AmGaO₃ (P6₃/mmc) by DFT (r2SCAN) → magnetic moment 0.00 Bohr magnetons per atom
germyl chloride (Cmc2₁), under an applied pressure of 6 GPa by rVV10 → wavenumber of the lowest-lying optical phonon at the Brillouin zone centre (negative if imaginary) 65.66 cm⁻¹
Ni₈TiSc₃ (R3m) by DFT (r2SCAN) → Sc 3d PDOS at EF (states/eV/Sc atom) 0.61, Ti 3d PDOS at EF (states/eV/Ti atom) 1.18, Ni 3d PDOS at EF (states/eV/Ni atom) 0.58
TiSi₂C₃ (P3m1) by DFT-PBEsol (remark: doubtful) → relative permittivity εr (electronic contribution, averaged over directions) 11.50, average lattice thermal conductivity at 300 K 124.2 W/m·K, lattice thermal conductivity perpendicular to the c axis at 300 K 157.1 W/m·K, κph ∥ c at 300 K 58.20 W/m·K, average κL at 300 K (isotopically pure) 140.8 W/m·K, zero-frequency electronic refractive index (directional average) 3.391
SnCuIr₂ (Fm3̄m) by DFT (r2SCAN) → N(EF) with SOC 0.34 per eV per atom
Sr3GeO5 (P4/ncc), at 600 K by DFT (r2SCAN) → wavenumber below which vibrational modes carry 50% of the heat current 55 cm⁻¹, wavenumber below which vibrational modes carry 90% of the heat current 172 cm⁻¹
(111̄) V₂Sc₂O₇ surface (C2/m) by r²SCAN+U+rVV10 → surface energy per unit area 1.00 J m⁻²
Hg₂CuBSe₄ (I4̄), absolute temperature 300 K by DFT (r2SCAN) → κph 0.68 W/m·K, κL (isotopically pure) 0.70 W/m·K, lattice thermal conductivity at a crystallite size of 100 nm 0.51 W/m·K, thermal diffusivity of the lattice 0.40 mm²/s, isochoric volumetric heat capacity 1.70 MJ/(m³ K), heat-capacity-weighted anharmonic phonon linewidth as a percentage of frequency 4.4
Rh₁₂FeMn₃ (P4/mmm) by DFT (r2SCAN) → V/N 13.7 Å³/atom
Ag₂K₃F₇ (Ccce) by DFT (r2SCAN) → enthalpy of formation -2.18 eV per atom
Au₃Ge₂Sb₂ (P1̄) by DFT (r2SCAN) → germanium electric field gradient (Vzz) -5.87 ×10²¹ V/m², EFG asymmetry parameter η at the Ge site 0.77, modulus of the germanium nuclear quadrupole coupling e²Qq/h 27.8 MHz, position of the highest-frequency peak in the germanium NQR spectrum 4.40 MHz, antimony electric field gradient (Vzz) -8.99 ×10²¹ V/m², EFG asymmetry parameter η at the Sb site 0.11
Ru₃Fe₆Sr₁₈O₃₄ (C2/m) by r²SCAN+U → minimum iron–oxygen bond distance d_min 1.89 Å, minimum ruthenium–oxygen bond distance d_min 1.90 Å, minimum strontium–oxygen bond distance d_min 2.34 Å
RuLa₂NaO₆ (P2₁/c) by hybrid DFT (HSE06) → calculated direct band gap 2.82 eV
KNa2N9 (C2/m) by GW (G0W0@PBE) → calculated VBM–CBM gap 7.08 eV
(110) AlMg₃Sr₄ surface (P4/mmm), thickness t = 5.7 Å by DFT (r2SCAN) → average DOS within approximately ±0.2 eV of the Fermi level 0.867 states/eV per atom
PdCoFe₁₀ (P1̄) by DFT-PBEsol → magnetic moment 2.29 Bohr magnetons per atom
C₂₄H₂₄FeN₆O₂S₂ (P1̄) by r²SCAN+rVV10 → minimum hydrogen–oxygen bond distance d_min 1.01 Å, minimum hydrogen–carbon bond distance d_min 1.08 Å, minimum nitrogen–carbon bond distance d_min 1.18 Å, first-neighbor distance r(C–C) 1.38 Å, minimum carbon–sulfur bond distance d_min 1.62 Å, minimum nitrogen–iron bond distance d_min 2.07 Å
Ag₄Pd₅Pt (P4/mmm) by r²SCAN+SOC (remark: doubtful) → average DOS within approximately ±0.2 eV of the Fermi level 0.651 states/eV per atom
SnIr₂BaSb (P2₁/m) by DFT (r2SCAN) → barium electric field gradient (Vzz) 3.52 ×10²¹ V/m², EFG asymmetry parameter η at the Ba site 0.67, modulus of the barium nuclear quadrupole coupling e²Qq/h 20.1 MHz, position of the highest-frequency peak in the barium NQR spectrum 10.8 MHz, tin electric field gradient (Vzz) -8.84 ×10²¹ V/m², EFG asymmetry parameter η at the Sn site 0.01
Ag₆Mg₆La (Immm) by DFT (r2SCAN) → lanthanum electric field gradient (Vzz) 3.90 ×10²¹ V/m², EFG asymmetry parameter η at the La site 0.65, modulus of the lanthanum nuclear quadrupole coupling e²Qq/h 19.4 MHz, position of the highest-frequency peak in the lanthanum NQR spectrum 3.98 MHz
CdHgMg₂Se₄ (I4̄2m), absolute temperature 300 K by r²SCAN+rVV10 → median mean free path Λ of thermal energy carriers 15 nm, median group speed of heat-conducting phonon modes 1.8 km s⁻¹, median τph (heat carriers) 10 ps
4Hc-tantalum diselenide by hybrid DFT (HSE06) → max abs(m) in Ta atomic spheres 0.45 μ_B
Ga₂Te₂Se (Cc), absolute temperature 300 K by r²SCAN+rVV10 → κph 2.3 W/m·K, κL (isotopically pure) 2.3 W/m·K, lattice thermal conductivity at a crystallite size of 100 nm 1.4 W/m·K, thermal diffusivity of the lattice 1.7 mm²/s, isochoric volumetric heat capacity 1.35 MJ/(m³ K), heat-capacity-weighted anharmonic phonon linewidth as a percentage of frequency 1.2
boron carbide (Cm), holes by PBEsol on HSE06 bands (remark: Along at least one direction, the mobility isn't converged; The power factor isn't converged with the carriers' mesh of wavevectors) → effective density of states (300 K) 1.2 ×10¹⁹ per cm³, calculated Seebeck coefficient S at 300 K and 1 × 10¹⁸ cm⁻³ 380 μV K⁻¹, highest model-predicted power factor (PF) at 300 K 29 μW/(cm K²), electronic dielectric constant 6.40, static dielectric constant 7.6, high-energy cut-off of the phonon spectrum 206 meV